First-principles data

When Bi2Ge2Te5 in R3m is calculated with r²SCAN+rVV10, the Bi RMS displacement per axis at 298 K is 0.117 Å, the Ge RMS displacement per axis at 298 K is 0.123 Å and the Te RMS displacement per axis at 298 K is 0.111 Å.